DFT results

compound & space group & system & method & result \\
\hline
C₃₈H₃₀Ge₂O₂Pt & P-1, #2 & - & HSE06 hybrid DFT & calculated bandgap energy 2.31 eV \\
KBiP₂S₆ & P2₁, #4 & - & HSE06 hybrid DFT & electronic dielectric constant 5.24; index of refraction (n) 2.29; birefringence Δn 0.157; electronic zero-frequency reflectivity R(0) 0.153; electronic part of the polarisability (α_el) 35.1 Å³ per formula unit \\
tetragonal MnO₂(110)/TiO₂(110) [P4₂/mnm] junction, lattice match 2 & - & - & r2SCAN+rVV10 with HSE06 band edges & VBO (MnO₂ − TiO₂) 0.259 eV; CBO (MnO₂ − TiO₂) -1.34 eV \\
La₂NiO₃F₂ & Cccm, #66 & (110) slab, top layer F, then Ni, from the bulk band edges & HSE06 hybrid DFT & surface electron affinity 1.36 eV \\
intermetallic MgIn₂AlSn₂ & Ibam, #72 & - & GGA-PBEsol & calculated bandgap energy 0.00 eV \\
intermetallic Sc₄Rh₃Pd & P4/mmm, #123 & - & r2SCAN meta-GGA & Sc 3d projected DOS at the Fermi level (states/eV per Sc atom) 0.34; Rh 4d projected DOS at the Fermi level (states/eV per Rh atom) 0.27; Pd 4d projected DOS at the Fermi level (states/eV per Pd atom) 0.21 \\
Sn₃S₂Cl₂ & C2/m, #12 & - & r2SCAN+rVV10 shifted to the HSE06 gap & long-wavelength refractive index 2.86; electronic dielectric constant 8.16; refractive index at 589 nm 3.52; double refraction at long wavelengths 0.365; optical anisotropy Δn (589 nm) 1.050; direct optical absorption onset E_onset at 1 μm⁻¹ 1.99 eV \\
BeMg₃TeS₃ & Amm2, #38 & - & r2SCAN meta-GGA & ΔH_f -1.33 eV/atom \\
MnTcO₄Br & C2/m, #12 & - & HSE06 hybrid DFT & magnitude of the largest Mn magnetic moment within atomic spheres 4.23 μB \\
Ga₄As₃P & P-43m, #215 & vanadium at the Ga position, in the growth limit that most favours this defect & r2SCAN with HSE06 band edges & defect formation energy ΔH_D,q (q = +2, E_F = E_V) 2.50 eV; defect formation energy ΔH_D,q (q = +1, E_F = E_V) 1.95 eV; defect formation energy ΔH_D,q (q = 0, E_F = E_V) 1.69 eV; defect formation energy ΔH_D,q (q = -1, E_F = E_V) 2.96 eV; defect formation energy ΔH_D,q (q = -2, E_F = E_V) 5.09 eV \\
tin germanide SnGe₂ & I4₁/amd, #141 & (101) slab & r2SCAN meta-GGA & surface energy γ 0.95 J m-2 \\
KY2Zr3N6 & P-3m1 & - & r2SCAN+rVV10 & ΔH_f -1.83 eV/atom \\